First-principles data

Fe5Co3PtNi [P4mm, #99]; WC (remark: doubtful: it includes the strain energy of another functional's geometry); E_f: -0.02 eV atom⁻¹
dolomite CaMg(CO3)2; HSEsol; E_f: -2.31 eV atom⁻¹; vs experiment: formation enthalpy = -2315 kJ/mol (dolomite, 298 K)
Ba6IrP2I3 [C2/m]; r2SCAN+rVV10; E_f: -1.47 eV atom⁻¹
Co2Al5 [P63/mmc]; PBE+D3; E_f: -0.47 eV atom⁻¹; vs experiment: formation enthalpy = -294 kJ/mol (ε)
Ag2SbXeF11 [C2/c, #15]; r2SCAN+rVV10; E_f: -1.68 eV atom⁻¹
CsNaPbO3 [Cmcm, #63]; r2SCAN meta-GGA; E_f: -1.39 eV atom⁻¹
Ca0.1Sr0.9WO4 [I41/a, #88], statistically disordered mixed crystal; r2SCAN meta-GGA; E_f: -2.89 eV atom⁻¹
Ga2Al2B3As7 [I-4m2, #119]; PET-OMAD-S (machine-learned potential); E_f: -0.05 eV atom⁻¹
PtSn4 [P3121, #152]; PET-OMat-S (machine-learned potential); E_f: -0.25 eV atom⁻¹
CaLaPd6Au4 [Immm]; DFT (PBEsol); E_f: -0.52 eV atom⁻¹
chalcopyrite AgGaS2; r2SCAN+D4; E_f: -0.64 eV atom⁻¹; vs experiment: formation enthalpy = -302.8 kJ/mol (298 K, EMF)
Ti6NbIn [Pm-3, #200]; r2SCAN meta-GGA; E_f: -0.04 eV atom⁻¹
Ni2Pt [I41/amd, #141]; r2SCAN meta-GGA; E_f: -0.10 eV atom⁻¹
Rh4NiSi2 [R-3m]; RPA@r2SCAN; E_f: -0.52 eV atom⁻¹
Sr5Ga2Al3Sn [P-6m2, #187]; r2SCAN meta-GGA; E_f: -0.52 eV atom⁻¹
In3B2NAs4 [R3m, #160]; r2SCAN meta-GGA; E_f: 0.14 eV atom⁻¹
Mn3GeO4 [Pmn21, #31]; r2SCAN+U; E_f: -1.69 eV atom⁻¹
FeP2O7 [C2/m, #12]; r2SCAN+U; E_f: -2.03 eV atom⁻¹
Pd4Pt7In [P-1, #2]; r2SCAN meta-GGA; E_f: -0.13 eV atom⁻¹
Zn2Ti4N3 [P-3m1, #164]; r2SCAN meta-GGA; E_f: -1.37 eV atom⁻¹
β-RuP4 [P-1]; AM05; E_f: -0.52 eV atom⁻¹
CsMn4NCl6 [F-43m]; r2SCAN+U+rVV10; E_f: -1.47 eV atom⁻¹
VPdNi [P-6m2, #187]; vdW-DF; E_f: -0.12 eV atom⁻¹
CsMgAs [P4/nmm, #129]; PET-OMAD-S (machine-learned potential); E_f: -0.69 eV atom⁻¹